Computed values

Formula	Space group	Case	Functional	Remark	Result
TiNbO4	I-4m2	-	LDA	-	density of states N(E) averaged over approximately E_F ± 0.2 eV 0.772 states/eV per atom; spin polarization around the Fermi energy 41.67 %; largest local spin magnetic moment μ_spin 0.270 μ_B
Sn2Ge3S2Se3	R3m, no. 160	-	LDA	doubtful: it relaxed to a cell whose proportions differ from the given one's by over 8%	lowest ω_opt(Γ) (< 0 if imaginary) 38.01 cm⁻¹
Ba3In2O6	I4/mmm, no. 139	Ba 3d core level, reference: barium, in space group 229	r²SCAN	-	core-level binding energy referenced to the VBM 778.26 eV; binding energy shift ΔE_B -2.24 eV; initial-state shift -4.01 eV; core-level shift due to final-state effects 1.78 eV
Ti5Si2Sb2	Cmce, no. 64	-	r²SCAN	-	unscreened plasma energy of the conduction electrons 1.83 eV; smallest eigenvalue of the unscreened plasma frequency tensor 1.75 eV; ħω of the lowest plasmon 18.09 eV; absorptance averaged over the solar spectrum in the opaque limit 48 %; daylight transmission at 10 nm thickness 30 %; spectral width of the hyperbolic regime 0.00 eV
Cs2NaSnOF5	I4mm, no. 107	-	r2SCAN shifted to the HSE06 gap	-	photon energy hν at the 1 per micron onset of direct absorption 4.79 eV; computed absorption edge offset above E_g 0.16 eV; photon energy hν at the 10 per micron onset of direct absorption 7.38 eV; α_dir(589 nm) 0.00 per μm; limiting efficiency of a 0.5-micrometre-thick solar cell based on the direct absorption spectrum 0.0 %
FePt4Au	P4/mmm, no. 123	-	r²SCAN	-	EFG tensor eigenvalue V_zz for Fe 1.12 ×10²¹ V/m²; asymmetry parameter of the electric field gradient at Fe 0.00
Gd2Zn(SO4)2(TeO3)2	P-1	-	r²SCAN	-	single-crystal elastic constant C45 4.7 GPa; single-crystal elastic constant C46 -3.4 GPa; single-crystal elastic constant C56 8.1 GPa
Mg6AgSn	P-6m2, no. 187	-	r²SCAN	-	450 nm reflectance 79 %; 550 nm reflectance 81 %; 633 nm reflectance 79 %; 650 nm reflectance 78 %
AgO	P21/c, no. 14	-	HSE06 with spin–orbit coupling	-	intrinsic electrical conductivity divided by the relaxation time at 600 K 0.0065 ×10¹⁸ per Ω m s; intrinsic electrical conductivity divided by the relaxation time at 900 K 0.17 ×10¹⁸ per Ω m s
cubic Pt (100)/rhombohedral Ba2NF (10-14) interface	-	-	r2SCAN+rVV10	this method failed a lab check: work of separation	separation work 2.45 J/m2
CsLiSO4	Pnma, no. 62	holes in the valence band	r2SCAN with spin–orbit coupling	-	largest ratio of power factor to scattering time at 300 K 10 ×10¹⁰ W/(m K² s); largest ratio of power factor to scattering time at 600 K 13 ×10¹⁰ W/(m K² s)
Rb2MnF6	P63mc, no. 186	spins antiparallel between neighbouring (0001) planes	r²SCAN	-	computed band-gap energy 3.63 eV